Computed values

r2SCAN predicts that K2OsTaO6 in P4/mmm has a calculated direct gap Eg^dir of 1.05 eV.
r2SCAN gives a (311) slab of ZrCu2Zn in Fm-3m a work function φ of 4.12 eV.
Measurements on unstrained InP (F-43m) find a hole mass of 0.64 m_e (weighted average). RPBE predicts that indium monophosphide (biaxially strained by +1.5% in the (001) plane, cell otherwise fixed) (remark: doubtful: the gap is so narrow that the bands may be inverted) has a hole effective mass (harmonic mean over directions) of 0.054 m₀.
SevenNet-0 (machine-learned potential) gives a (010) slab of AuAg in Pmmn (thickness t = 10.1 Å) a surface formation energy of 0.86 J m⁻².
rSCAN predicts that BGa2AlN4 in P-42m has an average electron effective mass of 0.30 m₀.
HSE06 predicts that Ba5H8Cl2 in R3m has a calculated direct gap Eg^dir of 2.55 eV.
PBEsol predicts that CdZnO2 in P-4m2 (remark: without LO-TO splitting) has a highest optical phonon frequency at Γ of 503 cm-1.
derived from G0W0@r2SCAN (with r2SCAN's spin-orbit coupling added) predicts that bismuth thioiodide in Pmmn has a calculated absolute offset from 1.7 eV of the G₀W₀ energy gap Eg including spin-orbit interaction of 0.04 eV.
PBEsol predicts that NbTaMo2 in Fm-3m has a ρ of 11.85 g/cm^3, an avg. NN distance rNN of 2.767 Å, an a-axis lattice constant of 6.390 Å and an average of the 8 shortest interatomic distances from the Ta site of 2.767 Å.
WC predicts that Ga2PAs in P-4m2 has an average electron effective mass of 0.06 m₀.
WC predicts that tungstia in Pm-3m (+1.6% strain applied along the [001] axis) has a lowest zone-centre optic mode frequency (negative when imaginary) of -330.1 cm-1.
PBEsol predicts that Lu2VPO8 in I-4m2 has a polycrystalline P-wave velocity of 6.021 km s⁻¹, a S-wave velocity of the polycrystalline material of 3.107 km s⁻¹ and a Debye temperature from elastic wave velocities of 451.0 K.
r2SCAN gives Hf3Ta2Ir3 in Cmcm an average volume per atom of 19.0 Å^3/atom.
PBEsol+DMFT at 600 K predicts that cadmium manganite in I4_1/amd (double counting: following, kelvin: 600) has a magnetic-ion character at the poorer band edge in DMFT, set to 0 if gapless or if a wide band determines the gap of 65 %.
TPSS gives a two-dimensional crystal of Sn3PtS2Se6 (remark: doubtful: it includes the strain energy of another functional's geometry) a heat of formation of -0.40 eV/atom.
HSE06 gives RbC2H in P4/nmm a calculated band gap Eg of 5.96 eV.
r2SCAN+rVV10 gives Cs2BaSrSb2 in P4/nmm a heat of formation of -0.98 eV/atom.
r2SCAN predicts that MgNb2O4 in Pnnm has a heat of formation of -2.75 eV/atom.
PET-OMat-S+D3(BJ) (machine-learned potential) gives a sheet of MoSTe in P-3m1 (5 layers) a cleaving energy of 0.57 J m⁻².
AM05 gives cobalt monogermanide in Pm-3m a net magnetization of 0.31 Bohr magnetons per atom.
When unstrained GaAs (F-43m) is measured, the hole mass is 0.5 m_e (averaged). PBEsol predicts that gallium monoarsenide (+3% strain applied along the [001] axis) (remark: doubtful: the gap is so narrow that the bands may be inverted) has a hole effective mass (harmonic mean over directions) of 0.038 m₀.
DD-r2SCANH with spin-orbit coupling predicts that YBi3O6 in R-3 has an offset of the lowest direct gap above the band gap computed with DD-r²SCANH of 0.11 eV.
r2SCAN predicts that PbMg2N2 in P-3m1 (at the lattice parameters of CaMg2N2) has a lowest zone-centre optic mode frequency (negative when imaginary) of 90.56 cm-1.
r2SCAN gives BaMg2Sn2 in P4/nmm a ρ of 4.81 g/cm^3, an energy relative to competing phases of 10 meV per atom, an energy of cohesion of 2.96 eV/atom and a D(EF) of 0.22 per eV per atom.
r2SCAN+rVV10 gives anhydrous magnesium oxalate in P2_1/c a calculated band gap Eg of 3.95 eV.
rev-vdW-DF2 predicts that matlockite-type calcium chlorofluoride has a net magnetization of 0.00 Bohr magnetons per atom.
PBE predicts that Co3RhN in Pm-3m has a largest local moment of 1.58 Bohr magnetons, a spontaneous magnetization of 1.29 T, an unsigned degree of spin polarisation at EF of 70 % and an E(lowest non-FM order) − E(FM) of 79 meV per magnetic atom.
LDA gives Au3Pd in Pm-3m (on the lattice of Au3Cu) (remark: doubtful) a DOS within ~0.2 eV of EF of 0.309 states/eV per atom.
PET-OMAD-S (machine-learned potential) gives Ta2VN3 in P-6 (+1.6% uniaxial strain along [1-100]) an average volume per atom of 10.6 Å^3/atom.
HSE06 gives K2OsONI5 in Pnma a calculated band gap Eg of 2.76 eV.
PBEsol predicts that B2 ScCu in Pm-3m (remark: doubtful) has a mean Fermi velocity ⟨vF⟩ of 4.979 10⁵ m/s.
PBEsol gives Co3NiBeB3 in Pmn2_1 a ρ of 7.40 g/cm^3 and a D(EF) of 0.08 per eV per atom.